Calculated properties

CoMnGaSe4 (P4122) was studied in r²SCAN, where its magnetisation equals 0.41 T and its spin polarisation at Fermi level equals 100 %.
ScZr<sub>2</sub>Au intermetallic (P4mm, #99) was studied in r²SCAN, where its magnetisation equals 0.11 T and its spin polarisation at Fermi level equals 5 %.
FePaOsO<sub>6</sub> (iron protactinium osmium oxide) (C2/c, #15) was studied in r2SCAN+U, where its magnetisation equals 0.10 T.
Within r²SCAN, YSc<sub>2</sub>Ag<sub>2</sub> intermetallic (P4/mbm, #127) is found to have a magnetisation of 0.13 T and a spin polarisation at Fermi level of -17 %.
Within r2SCAN+rVV10, SrNpBr<sub>6</sub> (strontium neptunium bromide) (C2/m, #12) is found to have a magnetisation of 0.12 T.
Ce3ZnAlS7 (P63) was studied in r²SCAN, where its magnetisation equals 0.13 T.
Within r2SCAN+rVV10, C<sub>16</sub>H<sub>24</sub>CoN<sub>2</sub>O<sub>14</sub>S<sub>2</sub> (P-1, #2) is found to have a magnetisation of 0.063 T.
CrUF6 (C2/m) was studied in r2SCAN+U, where its magnetisation equals 0.47 T.